First-principles data

## CaYCuS3 (space group C2/m)
SevenNet-l3i5 (machine-learned potential) results
formation energy: -1.60 eV per atom

## Sb2Se3 (space group P21/m), electrons
HSE06+SOC results
highest power factor over relaxation time (with a coefficient of at least 100 microvolt per K, 300 K): 1.9 ×10¹⁰ W/(m K² s)
highest power factor over relaxation time (with a coefficient of at least 100 microvolt per K, 600 K): 19 ×10¹⁰ W/(m K² s)

## glassy Si4N2O5, point defect F(N), mean across sites, Fermi energy at the valence band edge, with molecular F2 and molecular N2 as reference states
r²SCAN results
remark: the same calculation in HSE06 failed its lab check in oxides; a learned potential made the glass; a lower structure may be missing
formation energy (charge +2): -2.14 eV
formation energy (charge +1): -0.78 eV
formation energy (charge 0): -0.41 eV
formation energy (charge -1): 3.38 eV

## CdSnSbP (space group Cc), Si on Sb's site
a hydrogen-like model (on r2SCAN+rVV10's band mass) results
remark: a hydrogen-like estimate
defect's acceptor level, above the valence-band top: 0.02 eV
defect's deepest level, from the nearer band edge: 0.02 eV

## CuAuAl2Te4 (space group I-4), conduction-band electrons
r2SCAN+SOC results
highest power factor over relaxation time (with a coefficient of at least 100 microvolt per K, 300 K): 1.3 ×10¹⁰ W/(m K² s)
highest power factor over relaxation time (with a coefficient of at least 100 microvolt per K, 600 K): 43 ×10¹⁰ W/(m K² s)

## NiFe(PO4)2 (space group R3)
r2SCAN+U results
nearest neighbours (P–O): 1.49 Å
nearest neighbours (Fe–O): 1.90 Å
nearest neighbours (Ni–O): 1.95 Å

## KCuAm2S4 (space group Cmcm)
r²SCAN results
magnetisation: 0.73 T
spin polarisation at Fermi level: 100 %

## Al4As3Sb (space group P-4m2)
HSE results
calculated smallest direct gap: 1.683 eV

## film of a-Si0.9B0.1O1.95 on GaN
r2SCAN with hybrid band edges results
remark: a learned potential made the glass
hole barrier: 2.81 eV

## Sr2CrN3 (space group P-1), point defect C(N), Wyckoff position 2i (0.31, 0.92, 0.49), at the chemical potential limit that most favours the defect
r2SCAN with HSE06 band edges results
formation energy with Fermi level in mid gap: 0.54 eV

## chalcopyrite CdSiAs2 (space group I-42d)
r²SCAN results
field gradient Vzz (Cd): 5.90 ×10²¹ V/m²
field gradient's asymmetry (Cd): 0.00
field gradient Vzz (Si): 0.069 ×10²¹ V/m²
field gradient's asymmetry (Si): 0.00
field gradient Vzz (As): -13.3 ×10²¹ V/m²
field gradient's asymmetry (As): 0.80

## La3NiPt2In3 (space group P-62m)
PBEsol+SOC results
plasma energy (a): 2.5 eV
plasma energy (c): 3.8 eV

## MgRuSn (space group Imma)
r²SCAN results
plasma frequency: 4.23 eV
rms Fermi velocity: 5.84 ×10⁵ m/s
resistivity times mean free path: 17.3 ×10⁻¹⁶ Ω m²
lowest plasma frequency: 3.62 eV
highest plasma frequency: 4.69 eV
resistivity times mean free path along best axis: 15.4 ×10⁻¹⁶ Ω m²

## film of Fm-3m Co(100) on R-3m B6O(01-12)
r2SCAN+rVV10 results
shortest distance across: 1.98 Å
interface dipole: -0.270 eV

## Tb on InAlP2(110)
r2SCAN with HSE06 band edges results
remark: this method failed a lab check: a barrier's change between two contacts on one III–V crystal; this method failed a lab check: a barrier's change between two nitrides or other such compounds on Si or Ge; 4f levels left out
electron barrier: 0.906 eV
hole barrier: 1.33 eV

## glassy BCN (atomic ratio B:C:N = 62:9:29, 3.236 g/cm3)
r2SCAN+rVV10 results
remark: a learned potential made the glass; the glass is under strong stress; this method failed its lab check; its conductivities tend to be low
Allen-Feldman thermal conductivity (600 K): 3.50 W/(m K)

## Nb2Pt (space group I4/mcm), at 6 GPa
r²SCAN results
volume: 17.3 Å³ per atom

## Mg5In2Sn2 (space group C2/m)
r²SCAN results
bulk modulus: 46 GPa

## AgMoCl6 (space group R-3)
r2SCAN+U+rVV10 results
volume: 22.8 Å³ per atom

## orthorhombic LaGaO3, point defect Ga(La)
r2SCAN with HSE06 band edges results
transition level above valence band (+2/0): 0.71 eV
transition level below conduction band (+2/0): 4.70 eV
transition level above valence band (0/-2): 3.68 eV
transition level below conduction band (0/-2): 1.74 eV

## C14H16N2O6Zn (space group P-1)
r2SCAN+rVV10 results
electrons per atom (filled shells, N 2p): 3.5
band centre from the valence band top (filled shells, N 2p): -4.32 eV
electrons per atom (filled shells, H 1s): 0.6
band centre from the valence band top (filled shells, H 1s): -5.75 eV
electrons per atom (filled shells, Zn 3d): 10
band centre from the valence band top (filled shells, Zn 3d): -3.69 eV

## BaY4Si5O17(010) (space group P2_1/m), top layer a half layer of O, then O and Y, from the bulk band edges
HSE results
surface electron affinity: 1.33 eV

## A15 Cr3Ge
AM05 results
formation energy: -0.19 eV per atom

## Na3PbIn3O8 (space group R-3m)
r²SCAN results
electrons per atom (filled shells, Pb 6s): 0.9
band centre from the valence band top (filled shells, Pb 6s): -6.38 eV
electrons per atom (filled shells, Pb 6p): 1.0
band centre from the valence band top (filled shells, Pb 6p): -2.83 eV
electrons per atom (filled shells, In 5s): 0.6
band centre from the valence band top (filled shells, In 5s): -4.17 eV

## Ba3SrMg2Te2O12 (space group R3m)
r²SCAN results
strongest infrared line: 643 cm-1
strongest infrared line's intensity: 2497 km/mol
total infrared intensity: 13277 km/mol
highest polar longitudinal frequency: 747 cm-1

## CsCO2N6 (space group P2_1/c)
r²SCAN results
electron density of states mass: 19 m_e
effective density of conduction states at 300 K: 2e+21 per cm³
distance to the next conduction band: 0.00 eV
hole mass: 5.9 m_e
hole density of states mass: 7.8 m_e
effective density of valence states at 300 K: 5.4e+20 per cm³

## ordered Sn0.4Si0.1Ge0.5 (space group R3m), pressure: 1 GPa
GFN1-xTB (tight binding) results
volume: 27.1 Å³ per atom

## Ba2ZnP2 (space group Cmc2_1)
r2SCAN+rVV10 results
bulk over shear modulus: 1.75
longitudinal sound speed: 3.94 km/s
transverse sound speed: 2.24 km/s
mean sound speed: 2.49 km/s
Debye temperature: 240 K
minimum lattice thermal conductivity: 0.49 W/(m K)

## Ag2MgInS4 (space group I-4)
r²SCAN results
states at the Fermi level per eV per atom of its element (Ag 4d): 0.90
states at the Fermi level per eV per atom of its element (In 5s): 0.009
states at the Fermi level per eV per atom of its element (In 5p): 0.051
states at the Fermi level per eV per atom of its element (S 3p): 1.18

## Al7P4As3 (space group R3)
r²SCAN results
elastic constant C33: 169.8 GPa
elastic constant C44: 43.47 GPa
Poisson's ratio (Hill average): 0.257
Vickers hardness (empirical estimate): 7.422 GPa
longitudinal speed of sound in a polycrystal: 7.110 km/s
transverse speed of sound in a polycrystal: 4.067 km/s

## ordered Ba0.25Sr0.75 (space group R-3m)
r²SCAN results
field gradient's asymmetry (Ba): 0.00
field gradient's asymmetry (Sr): 0.92

## F-43m GaP(110)/R-3 Y6WO12(01-12)
r2SCAN+rVV10 with HSE06 band edges results
valence offset (film less substrate): 1.84 eV
conduction offset (film less substrate): -0.37 eV